| crystal | space group | system | functional | remark | result |
|---|---|---|---|---|---|
| Ag2 Au2 Sn3 | Amm2, orthorhombic | in the Ni2Ag2Sn3 lattice | HSE06 | - | theoretical E_gap 0.00 eV |
| C12H12CdCl2N2O2 | P-1, triclinic | - | r²SCAN+rVV10 shifted to the HSE06 gap | - | refractive index at 589 nm for light polarized at 33° to a 1.68; refractive index at 589 nm for light polarized at 26° to b 1.90; refractive index at 589 nm at 40° to the c axis 2.14 |
| Ga2 Ir1 Sr2 | C2/m, monoclinic | - | r²SCAN | - | shear modulus 21.6 GPa; E 56.2 GPa; lateral contraction ratio ν 0.30; calculated density 6.56 g/cm3; bulk modulus B 45.1 GPa; universal anisotropy index A^U 0.64 |
| Mg30NiFeO32 | P4/mmm | - | r²SCAN+U | - | atomic volume 9.3 Å³ per atom |
| 4H-silicon carbide | - | K-on-C substitution, 2b site at fractional coordinates 1/3, 2/3, 0.44, optimal growth conditions for forming this defect | r²SCAN with HSE06 band edges | further charges may be stable | defect formation energy at the valence band maximum (q = +3) 7.35 eV; defect formation energy at the valence band maximum (q = +2) 8.38 eV; defect formation energy at the valence band maximum (q = +1) 9.95 eV; defect formation energy at the valence band maximum (q = 0) 12.25 eV; defect formation energy at the valence band maximum (q = -1) 14.85 eV; defect formation energy at the valence band maximum (q = -2) 17.74 eV |
| As1 Mn2 N2 Sr1 | P-1, triclinic | - | r²SCAN | - | hull distance 215 meV atom⁻¹; crystal binding energy relative to isolated atoms 4.06 eV/atom; calculated density 4.39 g/cm3 |
| manganese cordierite Mn2Al4Si5O18 | - | for T = 600 K | r²SCAN+U | - | lattice contribution to the thermal conductivity along a within one grain of size 100 nm 2.3 W m-1 K-1; phonon thermal conductivity in the b direction inside one 100 nm grain 2.2 W m-1 K-1; lattice thermal conductivity along the c axis within a single 100 nm grain 2.9 W m-1 K-1 |
| La2Au4Zn3Ge | P-4m2 | - | r²SCAN | - | electric field gradient V_zz at La 4.19 ×10²¹ V/m²; asymmetry parameter η of the La EFG tensor 0.46; size of the La NMR quadrupolar coupling C_Q 20.9 MHz; frequency of the uppermost La NQR line 4.38 MHz; electric field gradient V_zz at Ge -4.85 ×10²¹ V/m²; asymmetry parameter η of the Ge EFG tensor 0.00 |